With r2SCAN shifted to the HSE06 gap + SOC, we obtain for NaBiTe2 (R-3m) an ordinary index no at 589 nm (E ⊥ c) of 4.51 and a n (E ∥ c, λ = 589 nm) of 4.54.
Calculations on a random solid solution of MoS1.256O0.744 (R3m) with HSE06 yield a calculated energy band gap of 1.42 eV.
Calculations on LiCuIn2Te2Se2 (Fmm2) with PBEsol+U (remark: doubtful: it includes the strain energy of another functional's geometry) yield a mixing enthalpy with respect to I-42m LiCuIn2Te4 and I-42m LiCuIn2Se4 of 13.7 meV per atom.
With r²SCAN, we obtain for Mg2RhIrO6 (R3) a 4d-projected local density of states at the Fermi level per eV per rhodium atom of 0.51, a 5d-projected local density of states at the Fermi level per eV per iridium atom of 1.15 and a 2p-projected local density of states at the Fermi level per eV per oxygen atom of 0.18.
Calculations on InPSe3S (P1) with r2SCAN + SOC yield an undoped electrical conductivity over relaxation time at 900 K of 2.6e-05 ×10¹⁸ per Ω m s.
Calculations on ZrNb2Al4 (I4/mmm) with r2SCAN+rVV10 with HSE06's edges yield an electron Schottky barrier in contact with GaN(10−10) from r2SCAN+rVV10 using HSE06 band edges of 1.21 eV and a hole barrier height Φh of the Schottky contact to GaN(10−10), calculated with r2SCAN+rVV10 and HSE06 band-edge positions of 2.04 eV.
Calculations on Ho3Co4Ge13 (Pm-3n) with r²SCAN yield a 5d-projected local density of states at the Fermi level per eV per holmium atom of 0.27, a 3d-projected local density of states at the Fermi level per eV per cobalt atom of 0.36, a 4s-projected local density of states at the Fermi level per eV per germanium atom of 0.036 and a 4p-projected local density of states at the Fermi level per eV per germanium atom of 0.21.
With r2SCAN+rVV10 shifted to the HSE06 gap, we obtain for Cs3KTl2H6 (P-3m1) an ordinary index no at 589 nm (E ⊥ c) of 2.27 and a n (E ∥ c, λ = 589 nm) of 2.22.
Calculations on Ta2Al3 (C2/m) with r²SCAN yield a modulus of rigidity of 94.1 GPa, a Young's modulus E of 234 GPa, a Poisson ratio of 0.24, a density ρ of 8.96 g/cm3, a K of 151 GPa and a Ranganathan–Ostoja-Starzewski anisotropy index of 0.86.
With r²SCAN, we obtain for LaFeGa4 (Pmma) an electric field gradient (EFG) Vzz at lanthanum nuclei of 5.09 ×10²¹ V/m², a La quadrupolar asymmetry parameter ηQ of 0.68, a magnitude of e²qQ/h at the La site of 25.4 MHz, a frequency of the uppermost La NQR line of 5.16 MHz, an electric field gradient (EFG) Vzz at iron nuclei of 2.43 ×10²¹ V/m² and a Fe quadrupolar asymmetry parameter ηQ of 0.40.
With r²SCAN, we obtain for Y2FeIr4P3 (P-4m2) an incompressibility of 203 GPa.
With r²SCAN, we obtain for VNiGa (I4mm) a magnitude of e²qQ/h at the Ni site of 2.61 MHz, a frequency of the uppermost Ni NQR line of 1.31 MHz, an electric field gradient (EFG) Vzz at gallium nuclei of -3.87 ×10²¹ V/m², a Ga quadrupolar asymmetry parameter ηQ of 0.11, a magnitude of e²qQ/h at the Ga site of 16.0 MHz and a frequency of the uppermost Ga NQR line of 8.01 MHz.
With r²SCAN, we obtain for LaMgNiSn2(100) surface (P4/nmm) (outermost layer LaMgNiSn2, subsurface LaMgNiSn2) a work function Φ of 3.96 eV.
With r²SCAN, we obtain for V3Mo2Ru (P4/mmm) a lightness in the CIE L*a*b* color space of 83, an a* of 1, a b* (CIELAB color) of 2 and a CIELAB chroma C* of 2.
Calculations on rutile TaO2 (P4_2/mnm) with r²SCAN yield an elastic tensor component C11 of 369 GPa, an elastic tensor component C12 of 278 GPa, an elastic tensor component C13 of 187 GPa, an elastic tensor component C33 of 430 GPa, an elastic tensor component C44 of 107 GPa and an elastic tensor component C66 of 278 GPa.
With r²SCAN, we obtain for YSc3O6 (P2_1/m) a Raman shift Δν̃ of the most intense peak of 267 1/cm, an area percentage of the strongest Raman peak of 11, a scattering efficiency per unit path length and solid angle of the strongest Raman peak of 49 ×10⁻⁹ per cm per sr, a total Raman scattering efficiency of 450 ×10⁻⁹ per cm per sr and a directionally averaged high-frequency permittivity of 4.51.
With r2SCAN+rVV10, we obtain for TlCuScBr6 (C2) a V/N of 30.8 Å³ per atom.
With PBEsol, we obtain for Ta3Ag (Cmmm) an electrical resistivity at 300 K of 22.4 micro-ohm cm.
With r²SCAN, we obtain for CuIn3P2S2 (P-4m2) a V/N of 23.5 Å³ per atom.
Calculations on the N-Ge pair (N_O–Ge_La) in hexagonal La2O3 with PBE0 (remark: the host may rearrange around N_O(+2)) yield a complex binding energy (Ge_La^+ + N_O^2+ ⇌ (Ge_La–N_O)^3+, positive means attraction) of 0.83 eV.
Calculations on ordered CdS0.8Se0.2 (Imm2) with HSE06 yield a calculated energy band gap of 1.86 eV.
Calculations on W2MoTiTe8 (P3m1) with rev-vdW-DF2 yield a V/N of 25.8 Å³ per atom.
With r²SCAN, we obtain for GaAl14Ge (Amm2) an occupation n_4s per Ge atom of 1.5, an occupied Ge 4s band center relative to the Fermi level of -7.72 eV, an occupation n_4p per Ge atom of 2.7 and an occupied Ge 4p band center relative to the Fermi level of -4.25 eV.
Calculations on ZrTaRu (Cmcm) with r²SCAN yield a magnitude of e²qQ/h at the Ta site of 742 MHz, a frequency of the uppermost Ta NQR line of 153 MHz, an electric field gradient (EFG) Vzz at ruthenium nuclei of -1.94 ×10²¹ V/m², a Ru quadrupolar asymmetry parameter ηQ of 0.82, a magnitude of e²qQ/h at the Ru site of 21.5 MHz and a frequency of the uppermost Ru NQR line of 5.87 MHz.